DFT results

1. La3Ru2Zn9 (Immm, orthorhombic): DFT (r2SCAN) mean Bader charge (La) 1.32 e, mean Bader charge (Ru) -0.78 e, mean Bader charge (Zn) -0.27 e
2. Sc2CoAs2 (P63/mmc, hexagonal): DFT (r2SCAN) mean Bader charge (Sc) 1.61 e, mean Bader charge (Co) -0.33 e, mean Bader charge (As) -1.44 e
3. WSe6ICl6 (P-1, triclinic): r²SCAN+U+rVV10 mean Bader charge (W) 2.37 e, mean Bader charge (Se) 0.12 e, mean Bader charge (I) 0.15 e, mean Bader charge (Cl) -0.54 e
4. GdAsTe (Pnma, orthorhombic): r²SCAN+rVV10 mean Bader charge (Gd) 1.67 e, mean Bader charge (As) -0.62 e, mean Bader charge (Te) -1.05 e